First-principles data

r2SCAN predicts that LiNb3O6 (space group Immm) has an average volume per atom of 11.7 Å3/atom.
PBEsol+DMFT at 600 K with a fixed double counting gives Ni2FeGe (space group Fm-3m) (double counting: fixed, kelvin: 600) a magnetic-ion contribution to the states at the poorer edge of the DMFT gap (0 if there is no gap or a wide band sets it) of 0.0 %.
r2SCAN predicts that LiTiRuGa (space group F-43m) has a volumetric mass density of 6.73 g/cm3, a cohesive energy of the solid of 4.27 eV atom⁻¹ and a N(E_F) of 0.877 per eV per atom.
PBEsol predicts that ordered Ga0.5Al0.5As (space group P-4m2) has an a of 4.016 Å, a c-axis lattice parameter of 11.32 Å, a volumetric mass density of 4.485 g/cm3 and an average nearest-neighbor distance ⟨d_NN⟩ of 2.456 Å.